Simulation summary

Crystal & Symmetry & Functional & Remark & Result \\
\hline
CuPt-ordered GaInP$_2$ & No. 160 & MACE-MPA-0+D3(BJ) (machine-learned potential) & - & volume of the conventional unit cell (hexagonal axes) 277.7 Å³; number of formula units Z 3 \\
Au$_2$Ti & No. 139 & optB88-vdW & - & volume of the conventional unit cell (Z = 2) 103.1 Å³ \\
CaNb2S6 & C2/m & DFT-r2SCAN & - & volume of the conventional unit cell 440.9 Å³; number of formula units Z 2 \\
Rh$_6$Nb$_2$B & No. 186 & DFT-r2SCAN & - & volume of the conventional unit cell 248.0 Å³; number of atoms in the cell 18; volume per atom 13.78 Å³ \\
MnFe$_2$ & No. 71 & MEAM (force field) & not the ground state & volume of the conventional unit cell 72.02 Å³; number of formula units Z 2 \\
lanthanum tritelluride & No. 63 & vdW-DF-C09 & - & volume of the conventional unit cell 506.2 Å³; number of atoms in the cell 16; volume per atom 31.64 Å³ \\
MnHgTe$_2$ & No. 160 & DFT-PBE & not the ground state & volume of the conventional unit cell (hexagonal axes, Z = 3) 410.5 Å³ \\
TiBi$_2$O$_5$ & No. 36 & r²SCAN0 & - & volume of the conventional unit cell (Z = 4) 495.4 Å³ \\